First-principles data

formula & symmetry & case & functional & remark & result \\
\hline
monoclinic La$_{2}$OS$_{2}$ & #14 & T/K = 300 & r2SCAN meta-GGA & - & lattice thermal conductivity (a) 2.9 W/(m K); lattice thermal conductivity (b) 3.6 W/(m K); lattice thermal conductivity (c) 3.3 W/(m K) \\
SrB2S4 & P21/c & Li on Sr's site & r2SCAN with HSE06 band edges & further charges may be stable & emission width at 300 K (electron capture at charge 0) 0.42 eV \\
monoclinic CuV$_{3}$O$_{8}$ & #8 & - & PBEsol+U & signs depend on the cell's orientation & piezoelectric stress coefficient (e31) -1.01 C/m²; piezoelectric stress coefficient (e32) -0.25 C/m²; piezoelectric stress coefficient (e33) -0.06 C/m²; piezoelectric stress coefficient (e35) -0.08 C/m² \\
amorphous Fe75Co15B10 & - & - & r2SCAN meta-GGA & a learned potential made the glass; some cells are partly ordered & harmonic heat capacity (100 K) 0.237 J/(g K); harmonic heat capacity (150 K) 0.330 J/(g K); harmonic heat capacity (200 K) 0.382 J/(g K); harmonic heat capacity (250 K) 0.412 J/(g K); harmonic heat capacity (300 K) 0.431 J/(g K); harmonic heat capacity (400 K) 0.452 J/(g K) \\